Within DFT-HSE06, CdAsP [Pna21] is found to have a cell volume of 304.8 Å³ and a number of formula units Z of 4.
delafossite AgGaO$_{2}$ [R$\bar{3}$m, #166] was studied in revPBE, where its volume of the conventional unit cell (hexagonal axes, Z = 3) equals 153.4 Å³ and its volume per atom equals 12.78 Å³.
Within DFT-r2SCAN, SnSiC2 [Cm] is found to have a unit-cell volume of 309.4 Å³ and a number of atoms in the cell of 24.
monoclinic TlMnF$_{4}$ [C2/c, #15] was studied in r2SCAN+U+rVV10, where its unit-cell volume (24 atoms) equals 352.8 Å³.
monoclinic SnGeSb$_{4}$Te$_{8}$ [Cm, #8] was studied in DFT-PBEsol, where its unit-cell volume equals 901.5 Å³ and its number of formula units Z equals 2.
Within SevenNet-0 (machine-learned potential), cubic NbC [Pm$\bar{3}$m, #221] is found to have a unit cell volume of 82.93 Å³, a number of formula units Z of 3 and a volume per atom of 13.82 Å³.
Within DFT-r2SCAN, orthorhombic K$_{3}$TcO$_{3}$ [Cmcm, #63] is found to have a unit cell volume (Z = 4) of 569.8 Å³.
tetragonal In$_{4}$NAs$_{2}$Bi [I$\bar{4}$, #82] was studied in DFT (LDA), where its unit cell volume (16 atoms) equals 411.5 Å³.
Within DFT-r2SCAN, Ru4Cu3Al3 [C2/m] is found to have a cell volume (20 atoms) of 258.8 Å³.
orthorhombic ordered RbAuSe$_{0.5}$S$_{0.5}$ [Amm2, #38] was studied in DFT (LDA), where its conventional cell volume equals 337.5 Å³, its number of atoms in the cell equals 12 and its volume per atom equals 28.12 Å³.
Within DFT-PBEsol, tetragonal BaIrSn [P4/nmm, #129] is found to have a conventional cell volume (6 atoms) of 164.6 Å³ and a volume per atom of 27.43 Å³.
monoclinic SnPbCd$_{2}$SeTe$_{3}$ [Pm, #6] was studied in r2SCAN+rVV10, where its unit cell volume (Z = 1) equals 268.8 Å³.
Within revPBE, anatase-type SnO$_{2}$ is found to have a volume of the conventional unit cell of 171.8 Å³ and a number of atoms in the cell of 12.
rock-salt LiCl [Fm-3m] was studied in BLYP, where its volume of the unit cell (8 atoms) equals 142.5 Å³ and its volume per atom equals 17.82 Å³.
Nb2Ru [P4/mmm] was studied in SevenNet-l3i5 (machine-learned potential), where its volume of the unit cell equals 101.4 Å³ and its number of formula units Z equals 2.
orthorhombic NdTa$_{2}$O$_{6}$F [Imma, #74] was studied in DFT-r2SCAN, where its cell volume (40 atoms) equals 572.0 Å³ and its volume per atom equals 14.30 Å³.
monoclinic RbNa$_{2}$Tl$_{3}$I$_{6}$ [C2/m, #12] was studied in DFT-r2SCAN, where its conventional cell volume equals 995.9 Å³ and its number of atoms in the cell equals 24.
cubic Al$_{31}$Si [Pm$\bar{3}$m, #221] was studied in DFT-r2SCAN, where its volume of the unit cell equals 509.4 Å³, its number of atoms in the cell equals 32 and its volume per atom equals 15.92 Å³.
ScAuNiGa [P63mc] was studied in DFT-r2SCAN, where its unit cell volume (8 atoms) equals 130.1 Å³.
Fe4Co [I4/m] was studied in DFT-PBE, where its cell volume (10 atoms) equals 115.7 Å³.
Within DFT (LDA), tetragonal AgAlTe$_{2}$ [P$\bar{4}$m2, #115] is found to have a unit-cell volume (Z = 1) of 116.7 Å³.
orthorhombic NaBi$_{3}$O$_{3}$SICl [Pmma, #51] was studied in r2SCAN+rVV10, where its volume of the unit cell equals 1730 Å³ and its number of formula units Z equals 8.
Within DFT (LDA), tetragonal YNi$_{2}$B$_{2}$C [I4/mmm, #139] is found to have a cell volume (12 atoms) of 122.6 Å³.
orthorhombic Ag$_{4}$Cd$_{2}$SnPbTe$_{8}$ [Amm2, #38] was studied in DFT-r2SCAN, where its unit cell volume equals 1099 Å³ and its number of formula units Z equals 2.
Within MACE-MPA-0 (machine-learned potential), monoclinic CaBiS$_{2}$Br [C2/m, #12] is found to have a unit-cell volume (20 atoms) of 564.2 Å³.
Within DFT-PBEsol, rhombohedral La$_{4}$Hf$_{3}$O$_{12}$ [R$\bar{3}$, #148] is found to have a cell volume (hexagonal axes, 57 atoms) of 759.0 Å³.
orthorhombic TeO$_{2}$ [Fdd2, #43] was studied in r2SCAN+rVV10, where its volume of the unit cell (Z = 8) equals 369.4 Å³.
Within DFT-r2SCAN, orthorhombic Gd$_{2}$GaSbO$_{7}$ [Imma, #74] is found to have a volume of the unit cell of 542.5 Å³ and a number of formula units Z of 4.
Cr5P4 [I4/m] was studied in DFT-r2SCAN, where its unit cell volume equals 262.1 Å³ and its number of formula units Z equals 2.
monoclinic AuSn$_{4}$InSb$_{4}$ [P2, #3] was studied in PET-OMAD-S (machine-learned potential), where its unit cell volume (10 atoms) equals 264.0 Å³.
Within DFT-HSE06, tetragonal SrPtSi$_{3}$ [I4mm, #107] is found to have a cell volume (10 atoms) of 183.7 Å³.
rhombohedral HfNb$_{5}$N$_{6}$ [R32, #155] was studied in DFT (LDA), where its unit cell volume (hexagonal axes) equals 374.1 Å³ and its number of formula units Z equals 3.